DFT results

[r²SCAN+rVV10] ThP (100) (Fm-3m)/Cu (110) (Fm-3m), coincidence cell 4: work of separation = 2.07 J/m², shortest distance across = 2.32 Å, contact potential = -1.62 eV
[r²SCAN+rVV10] Mg10Sb2Te7 (space group Imm2), (100) surface: surface energy = 0.48 J/m2
[r2SCAN] DyWB4 (space group Pbam, No. 55): density = 10.21 g/cm³, energy above competing phases = -46 meV/atom
[r2SCAN] Mg4CdS5 (space group I-4m2): mean on site force constant (Mg) = 112 N/m, mean on site force constant (Cd) = 100 N/m, mean on site force constant (S) = 126 N/m
[PBEsol] YWO4 (space group Cmmm, No. 65), (001)-plane biaxial strain: -2% (remark: without LO-TO splitting): top optical phonon = 833 cm-1
[r2SCAN] BaInTaO5 (space group C2/c): electron density of states mass = 0.49 m_e, effective density of conduction states at 300 K = 8.5e+18 per cm³, distance to the next conduction band = 0.99 eV, hole mass = 3.7 m_e, hole density of states mass = 6.0 m_e, effective density of valence states at 300 K = 3.6e+20 per cm³
[r2SCAN] MoRuRhPt (space group Pmmm): bulk modulus = 305 GPa
[PBEsol+DMFT] MoCr2C (space group Cmcm, No. 63): calculated band gap = 0.00 eV